Within r²SCAN, Ca$_{2}$SnS$_{4}$ in Cmmm is found to have a unit-cell volume (14 atoms) of 354.2 Å³.
LaPd2Al4 in Pnma was studied in r²SCAN, where its unit-cell volume equals 527.0 Å³, its number of atoms in the cell equals 28 and its volume per atom equals 18.82 Å³.
Ni$_{3}$Si in P6$_{3}$/mmc was studied in PET-OMat-S (machine-learned potential), where its unit-cell volume equals 85.77 Å³ and its number of formula units Z equals 2.
YScAlN$_{3}$ in P3m1 was studied in PET-MAD-S 1.6 (machine-learned potential), where its unit-cell volume equals 68.19 Å³ and its number of atoms in the cell equals 6.
Within r²SCAN, YAuIn$_{2}$ in P4/mmm is found to have a unit-cell volume of 90.76 Å³, a number of formula units Z of 1 and a volume per atom of 22.69 Å³.
Within GGA-PBEsol, tetragonal SrNbO$_{3}$ is found to have a unit-cell volume of 262.7 Å³ and a number of atoms in the cell of 20.
NaCl$_{3}$ in R$\bar{3}$m was studied in MS1, where its unit-cell volume (hexagonal axes) equals 351.5 Å³, its number of atoms in the cell equals 12 and its volume per atom equals 29.29 Å³.
Within r2SCAN+rVV10, KTlSiTe2S in C2/m is found to have a unit-cell volume (24 atoms) of 779.3 Å³ and a volume per atom of 32.47 Å³.
Mg2CdPAs in P3m1 was studied in GGA-PBE, where its unit-cell volume (Z = 1) equals 106.1 Å³.
RuMoN2 in P-3m1 was studied in GGA-PBE, where its unit-cell volume (Z = 1) equals 39.88 Å³.
Within rev-vdW-DF2, Ga$_{2}$IBr in C2/m is found to have a unit-cell volume (16 atoms) of 558.0 Å³.
AgAl$_{3}$As$_{2}$Se$_{2}$ in P$\bar{4}$m2 was studied in r²SCAN, where its unit-cell volume equals 190.3 Å³ and its number of formula units Z equals 1.
Within r2SCAN+rVV10, Ba$_{2}$PdH$_{4}$ in P2$_{1}$/m is found to have a unit-cell volume of 242.8 Å³ and a number of atoms in the cell of 14.
Ta$_{2}$V$_{3}$Ni in R$\bar{3}$m was studied in r2SCAN+rVV10, where its unit-cell volume (hexagonal axes, Z = 3) equals 256.2 Å³.
Within GGA-PBEsol, Ti2PdZn in I4/mmm is found to have a unit-cell volume (Z = 2) of 118.7 Å³.
Within PET-OMat-S (machine-learned potential), PtAg2H2 in C2/m is found to have a unit-cell volume (10 atoms) of 121.7 Å³ and a volume per atom of 12.17 Å³.